{"compound": "tetragonal Sc3Ni2Zn", "space_group": "P4/mmm", "system": "(100) in-plane biaxial strain of +1.2%", "method": "r2SCAN-L", "D(E) averaged from about 0.2 eV below to about 0.2 eV above EF [states/eV per atom]": 0.686, "total energy per atom referenced to zero strain [meV per atom]": 1.962, "average in-plane stress (σxx + σyy)/2 (tensile > 0) [GPa]": 1.836}
{"compound": "Ba3Au4Cu2", "space_group": "C2/m", "system": "(110) surface, 8.5 Å film", "method": "GGA-PBEsol", "D(E) averaged from about 0.2 eV below to about 0.2 eV above EF [states/eV per atom]": 0.398}
{"compound": "CsCu4S3", "space_group": "P4/mmm", "method": "HSE", "remark": "doubtful: the average over energy may be far from the value at the Fermi level itself, and can even change the other way", "D(E) averaged from about 0.2 eV below to about 0.2 eV above EF [states/eV per atom]": 0.347}
{"compound": "Sc4CdCu2Zn", "space_group": "R-3m", "system": "+1.5% biaxial strain in the (0001) plane, other dimensions held", "method": "HSE", "D(E) averaged from about 0.2 eV below to about 0.2 eV above EF [states/eV per atom]": 0.579, "total energy per atom referenced to zero strain [meV per atom]": 5.249, "average in-plane stress (σxx + σyy)/2 (tensile > 0) [GPa]": 2.809}
{"compound": "hexagonal Mo4InC2As", "space_group": "P-6m2", "method": "LDA (VWN)", "D(E) averaged from about 0.2 eV below to about 0.2 eV above EF [states/eV per atom]": 0.598}
{"compound": "orthorhombic ScIrGa2", "space_group": "Cmcm", "system": "P = 4.5 GPa", "method": "HISS", "D(E) averaged from about 0.2 eV below to about 0.2 eV above EF [states/eV per atom]": 0.428}
{"compound": "tetragonal TaPd2Cu", "space_group": "P4/mmm", "system": "using the TaAu2Cu cell parameters", "method": "GGA-PBEsol", "D(E) averaged from about 0.2 eV below to about 0.2 eV above EF [states/eV per atom]": 0.601, "average Fermi velocity [10⁵ m/s]": 4.485}
{"compound": "PtPd3", "space_group": "I4/mmm", "system": "(100) surface, 5.8 Å film", "method": "r2SCAN+SOC", "D(E) averaged from about 0.2 eV below to about 0.2 eV above EF [states/eV per atom]": 1.724}
{"compound": "tetragonal Ag7Al", "space_group": "I4/mmm", "method": "revTPSS", "D(E) averaged from about 0.2 eV below to about 0.2 eV above EF [states/eV per atom]": 0.283}
{"compound": "YSi2", "system": "(110) film, about 8 Å thick, with Lu for the outermost Y", "method": "GGA-PBEsol", "D(E) averaged from about 0.2 eV below to about 0.2 eV above EF [states/eV per atom]": 0.450}
{"compound": "hexagonal BaPb2", "space_group": "P6/mmm", "method": "HSE", "D(E) averaged from about 0.2 eV below to about 0.2 eV above EF [states/eV per atom]": 0.562, "average Fermi velocity [10⁵ m/s]": 6.152}
{"compound": "cubic TaRu2In", "space_group": "Fm-3m", "system": "[110], [001] shear strain component = +4.5%", "method": "r2SCAN+SOC", "remark": "doubtful: the average over energy may be far from the value at the Fermi level itself, and can even change the other way", "D(E) averaged from about 0.2 eV below to about 0.2 eV above EF [states/eV per atom]": 0.112}
{"compound": "orthorhombic Na4PdPtH4", "space_group": "Cmmm", "method": "mBEEF", "D(E) averaged from about 0.2 eV below to about 0.2 eV above EF [states/eV per atom]": 0.057}
{"compound": "orthorhombic Zn2Ga3AlIn2", "space_group": "Immm", "method": "DFT-LDA", "D(E) averaged from about 0.2 eV below to about 0.2 eV above EF [states/eV per atom]": 0.322}
{"compound": "rhombohedral Hf2Nb2WC5", "space_group": "R3m", "system": "(0001) in-plane biaxial strain of -0.8%", "method": "r2SCAN+SOC", "D(E) averaged from about 0.2 eV below to about 0.2 eV above EF [states/eV per atom]": 0.256}
{"compound": "tetragonal Nb2WMo(110) surface", "space_group": "P4/mmm", "system": "t_film = 4.5 Å", "method": "r²SCAN", "remark": "doubtful", "D(E) averaged from about 0.2 eV below to about 0.2 eV above EF [states/eV per atom]": 1.457}